crystal & space group & theory & result \\
\hline
ZrSeCl & Pmmn & r2SCAN+rVV10 & E_hull 11 meV/atom; energy of cohesion 5.15 eV per atom; electronic density of states at the Fermi level N(EF) 0.44 per eV per atom; Sommerfeld constant without mass enhancement 3.12 mJ/(mol K²); calculated density 4.75 g/cc \\
Zr2SnSb3 & P-4m2, No. 115 & r2SCAN & E_hull 28 meV/atom; energy of cohesion 4.29 eV per atom; electronic density of states at the Fermi level N(EF) 0.33 per eV per atom; Sommerfeld constant without mass enhancement 4.62 mJ/(mol K²); calculated density 7.61 g/cc; ΔHf (incl. SOC) -0.580 eV per atom \\